Simulation summary

Task: estimate the r2SCAN result for Ba4Sn3GeO12 (P1).
Answer: mean high-frequency relative permittivity 3.335 and static refractive index n(0) averaged over directions 1.826

Task: estimate the PBEsol result for Ga5P4Sb (I-4m2) (remark: doubtful).
Answer: mean high-frequency relative permittivity 12.22, lattice thermal conductivity (κ_xx + κ_yy + κ_zz)/3 at room temperature 23.33 W/(m·K), κ_lat ⊥ c at room temperature 28.36 W/(m·K), mean κ_lat of the monoisotopic crystal at room temperature 24.27 W/(m·K) and static refractive index n(0) averaged over directions 3.495

Q: What does r²SCAN+D3(BJ) give for monoclinic CaCdAl8O14 (C2, monoclinic)?
A: The mean high-frequency relative permittivity is 2.777 and the static refractive index n(0) averaged over directions is 1.666.

Q: What does PBEsol give for tetragonal TaPO5 (P4/nmm, tetragonal)?
A: The mean high-frequency relative permittivity is 4.057, the static refractive index n(0) averaged over directions is 2.014 and the birefringence n_∥ − n_⊥ relative to the optic axis is 0.063.

Task: estimate the LDA result for orthorhombic ZnGeO3 (Amm2, orthorhombic) (+2.4% uniaxial strain along [010], other dimensions held).
Answer: mean high-frequency relative permittivity 3.411 and static refractive index n(0) averaged over directions 1.847

Task: estimate the PBEsol result for monoclinic Li2LaBiSe2S2 (P2/m, monoclinic).
Answer: mean high-frequency relative permittivity 8.422 and static refractive index n(0) averaged over directions 2.902

Q: What does HLE16 give for InAlSe2 (P-1)?
A: The mean high-frequency relative permittivity is 7.501 and the static refractive index n(0) averaged over directions is 2.739.

Q: What does r2SCAN give for scheelite-type ZrGeO4?
A: The mean high-frequency relative permittivity is 4.529, the static refractive index n(0) averaged over directions is 2.128 and the birefringence n_∥ − n_⊥ relative to the optic axis is -0.058.